Simulation summary

formula; space group; system; theory; remark; result
orthorhombic BaCaBeN2; #63; -; r2SCAN meta-GGA; -; "hole effective mass (harmonic mean over directions) 0.702 m₀; maximum zone-centre vibrational frequency of the computational cell 1230 1/cm"
Na2AcYS4; P2/m; -; LDA+SOC; -; hole effective mass (harmonic mean over directions) 0.723 m₀
NaCuIn2Se2Te2; C2; -; r2SCAN meta-GGA; -; hole effective mass (harmonic mean over directions) 0.284 m₀
orthorhombic Sn2CN4; #41; -; r2SCAN meta-GGA; doubtful; hole effective mass (harmonic mean over directions) 2.748 m₀
tetragonal Ga5Al2Sb7; #119; -1.2% uniaxial strain along [001]; r2SCAN meta-GGA; -; "hole effective mass (harmonic mean over directions) 0.105 m₀; strain energy 0.841 meV per atom; uniaxial stress (tension positive) -0.740 GPa"
orthorhombic Zn2AlNO2; #36; -; WC; -; hole effective mass (harmonic mean over directions) 0.984 m₀
monoclinic MgZn2Hg3S5Se; #8; -; MVS; -; hole effective mass (harmonic mean over directions) 0.420 m₀
tetragonal Mg4S2SeTe; #115; -; PBEsol+D3(BJ); -; hole effective mass (harmonic mean over directions) 0.633 m₀
Ga4TeS3; Pm; +2.25% shear strain between [100] and [010]; r2SCAN+D3(BJ); -; "hole effective mass (harmonic mean over directions) 0.434 m₀; strain energy 1.436 meV per atom; τ 0.855 GPa"
monoclinic Rb3NaAu2Sb2; #6; on the lattice of K3NaAu2Sb2; v2-sregTM; doubtful; hole effective mass (harmonic mean over directions) 1.461 m₀
orthorhombic K2TlCl3; #71; -; DFT-LDA; doubtful; hole effective mass (harmonic mean over directions) 1.002 m₀
monoclinic ordered HfS1.5Se0.5; #6; -; r2SCAN+D3(BJ); -; hole effective mass (harmonic mean over directions) 0.352 m₀
tetragonal LiTlS; #129; -; DFT-LDA; -; hole effective mass (harmonic mean over directions) 0.466 m₀
tetragonal BaHN; #107; -; r2SCAN meta-GGA; -; hole effective mass (harmonic mean over directions) 0.764 m₀
orthorhombic fluorotribromomethane (CBr3F); #62; -; rVV10; doubtful; hole effective mass (harmonic mean over directions) 2.864 m₀
cubic CaSiCl6; #225; -; DFT-LDA; doubtful; hole effective mass (harmonic mean over directions) 1.518 m₀
orthorhombic Al5P2AsSb2; #44; -; r2SCAN meta-GGA; -; "hole effective mass (harmonic mean over directions) 0.268 m₀; G_VRH 41.28 GPa; E_VRH 103.8 GPa; polycrystalline Poisson's ratio ν (Hill average) 0.258; estimated Vickers hardness (empirical correlation) 6.234 GPa"
HfPt2S3Se3; Cm; -; SCAN+rVV10; -; hole effective mass (harmonic mean over directions) 0.347 m₀
rhombohedral RbBiSe2; #166; -; GGA-PBEsol; doubtful; hole effective mass (harmonic mean over directions) 0.737 m₀
triclinic Rb3GaF6; #2; -; r2SCAN meta-GGA; doubtful; hole effective mass (harmonic mean over directions) 5.432 m₀
CuCd2InS4; I-42m; -; r2SCAN meta-GGA; -; hole effective mass (harmonic mean over directions) 0.395 m₀
orthorhombic Cd2TiSe2S2; #42; -; DFT-LDA; -; hole effective mass (harmonic mean over directions) 0.857 m₀
monoclinic W2Mo2Se3Te5; #8; at 4 GPa; rev-vdW-DF2; -; hole effective mass (harmonic mean over directions) 1.261 m₀
orthorhombic Cd2BiPS6; #36; -; AK13; doubtful; hole effective mass (harmonic mean over directions) 0.905 m₀